DFT results

1. monoclinic HfO2 [P21/c], interstitial O: DFT (r2SCAN) metastable transition level above valence band (0/-1) 1.93 eV, metastable transition level above valence band (-1/-2) 1.38 eV
2. monoclinic zirconium dioxide [P21/c], N–Sc defect pair (NO–ScZr): DFT (r2SCAN) metastable transition level above valence band (-1/-2) 1.22 eV